First-principles data

We ran PET-MAD, by classical dynamics on CaPbO3 (calcium metaplumbate) (space group Pnma) (element: O, temperature: 1200, vacancies: 2) and found that its log10 of O's tracer diffusion coefficient (or its upper limit) at 1200 K with 2% of its sites empty, in dynamics under a universal potential is -6.53 cm²/s, its log10 of O's ionic conductivity (or its upper limit) at 1200 K with 2% of its sites empty, in dynamics under a universal potential is -0.94 S/cm and its activation energy of O's diffusion with 2% of its sites empty, in dynamics under a universal potential is 0.62 eV.